{"compound": "CuMnRhSe4", "space_group": "Imma", "method": "r2SCAN", "ΔEf [eV/atom]": -0.57}
{"compound": "cubic Co2Si3Ge", "space_group": "Pn-3m, no. 224", "method": "LDA", "remark": "doubtful: it includes the strain energy of another functional's geometry", "ΔEf [eV/atom]": -0.47}
{"compound": "cubic intermetallic ZrTiMoLi", "space_group": "F-43m, no. 216", "method": "r2SCAN+D3(BJ)-ATM", "ΔEf [eV/atom]": 0.13}
{"compound": "trigonal CdZn4S5 (cadmium zinc sulfide)", "space_group": "P3m1, no. 156", "method": "r2SCAN", "ΔEf [eV/atom]": -0.92}
{"compound": "orthorhombic intermetallic Sr3InBi3", "space_group": "Pnma, no. 62", "method": "r2SCAN+rVV10", "ΔEf [eV/atom]": -0.93}
{"compound": "hexagonal TlDy4In3Se8 (thallium dysprosium indium selenide)", "space_group": "P-6m2, no. 187", "method": "r2SCAN+rVV10", "ΔEf [eV/atom]": -1.53}
{"compound": "cubic YbB6 (ytterbium boride)", "space_group": "Pm-3m, no. 221", "method": "optB86b-vdW", "ΔEf [eV/atom]": -0.41}
{"compound": "tetragonal CaTiNiAs2 (calcium titanium nickel arsenide)", "space_group": "I-4m2, no. 119", "method": "PBEsol", "ΔEf [eV/atom]": -0.87}
{"compound": "tetragonal Tl2Cd3Te4 (thallium cadmium telluride)", "space_group": "P-4m2, no. 115", "method": "r2SCAN+rVV10", "ΔEf [eV/atom]": -0.42}
{"compound": "α-CaB4O7", "expt.": "formation enthalpy = -3360.3 kJ/mol, or -2.9023 eV/atom (single crystal, 298 K)", "method": "rVV10", "ΔEf [eV/atom]": -2.73}
{"compound": "tetragonal intermetallic Fe2CoGa4", "space_group": "I4/mmm, no. 139", "method": "OFR2", "remark": "doubtful: it includes the strain energy of another functional's geometry", "ΔEf [eV/atom]": -0.14}
{"compound": "hexagonal Ce2NBr", "space_group": "P6_3/mmc, no. 194", "method": "r2SCAN", "ΔEf [eV/atom]": -1.65}